crystal & space group & theory & result \\
\hline
Xe & Fm-3m & HSE06+D3 & unit cell volume 289.6 Å³; number of atoms in the cell 4; volume per atom 72.39 Å³ \\
InAl4P3As2 & Imm2 & GFN1-xTB (tight binding) & unit cell volume 445.6 Å³; number of atoms in the cell 20; volume per atom 22.28 Å³ \\
RhIn2 & P4/mmm & DFT (r2SCAN) & unit cell volume 63.39 Å³; number of atoms in the cell 3 \\
In4N2AsSb & P-4m2 & PET-OMat-S (machine-learned potential) & unit cell volume (8 atoms) 187.7 Å³ \\